DFT results

r2SCAN+U gives orthorhombic Mn4Cu3O12 in Immm a net moment per formula unit of 0.97 μB. DFT (r2SCAN) gives orthorhombic RhRuMg2 in Pmmn a net magnetic moment of 0.00 μB per formula unit. DFT (r2SCAN) gives tetragonal Al5Ag2Ti in P4/mmm a magnetic moment of 0.00 μB per formula unit. r2SCAN+rVV10 gives PdIn2Se4 in I4/m a net moment of 0.00 μB/formula unit. DFT (r2SCAN) gives Ti5Ta2Si2N10 in P-3m1 a magnetic moment of 0.00 μB per formula unit. rev-vdW-DF2 gives rhombohedral VS2 in R-3m a magnetic moment per formula unit of 0.42 μB. DFT (r2SCAN) gives trigonal NiCr3Sb4 in P-3m1 a net magnetic moment per f.u. of 10.39 μB. r2SCAN+rVV10 predicts that Rb2MgSiS4 in I-42m has a total magnetic moment of 0.00 μB per formula unit. DFT-PBE predicts that orthorhombic Mn3B4 in Immm has a total spin moment per formula unit of 2.1 μB. DFT (LDA) predicts that MnNiP in Pnma (remark: other calculations of this phase find no net moment) has a magnetic moment of 1.81 μB per formula unit. r2SCAN+U predicts that orthorhombic Sc2FeCuO5 in Pmma has a magnetic moment per formula unit of 0.00 μB. rev-vdW-DF2 predicts that orthorhombic POCl3 in Cmc21 has a magnetic moment per formula unit of 0.00 μB. DFT (r2SCAN) gives TiFe5 in Cmmm a magnetic moment of 10.46 μB per formula unit. vdW-DF-cx predicts that monoclinic HfSe2S in P21/m has a total magnetic moment per formula unit of 0.00 μB. DFT (r2SCAN) predicts that monoclinic ZnMn3S2Te2 in Pm has a total magnetic moment of 0.00 μB/formula unit. PBE+D3(BJ) predicts that tetragonal Sb2Sr2ZnFe2O8 in I4/mmm (remark: another spin order may be lower) has a magnetic moment per formula unit of 5.64 μB. DFT-PBE gives CrB-type NbB in Cmcm a magnetic moment of 0.00 μB/formula unit. DFT (r2SCAN) gives orthorhombic KRbTeSe2 in Cmc21 a magnetic moment of 0.00 μB/formula unit. DFT (r2SCAN) gives Li5AlSe4 in P-42m a total magnetic moment of 0.00 μB/formula unit. r2SCAN+U predicts that monoclinic TiCr2Cu5O8 in C2/m (remark: the magnetic order is undecided) has a net magnetic moment of 0.00 μB/formula unit. DFT (r2SCAN) gives VRh4Ga3 in P4/mmm a magnetic moment of 0.00 μB/formula unit. HISS gives monoclinic NbTa4CrC6 in P2/m (remark: another spin order may be lower) a magnetic moment of 2.56 μB/formula unit. DFT (r2SCAN) gives monoclinic La2BC in C2/m (remark: the magnetic order is undecided) a net magnetic moment of 0.29 μB per formula unit. r2SCAN+rVV10 gives Rb2MnSnTe4 in Fddd a total magnetic moment per formula unit of 0.00 μB. DFT (r2SCAN) gives tetragonal Pd2RaAs2 in I4/mmm a net moment per formula unit of 0.00 μB. r2SCAN+rVV10 predicts that tetragonal SrB2S4 in I422 has a net magnetic moment of 0.00 μB/formula unit. r2SCAN+rVV10 gives TlSbP2Se6 in Pc a total spin moment of 0.00 μB/formula unit. DFT (r2SCAN) predicts that tetragonal Pd6VSc in P4/mmm has a total spin moment of 0.00 μB per formula unit. r2SCAN+rVV10 gives tetragonal In7CuCo2 in I4/mmm a total spin moment of 0.00 μB per formula unit. DFT (r2SCAN) gives Sr2Al2O5 in Pca21 a total magnetic moment of 0.00 μB per formula unit. r2SCAN+rVV10 gives CaY2Te3 in Immm a total spin moment of 0.00 μB/formula unit. DFT (r2SCAN) predicts that Sr2LaIrO6 in R-3 has a magnetic moment per formula unit of 2.0 μB.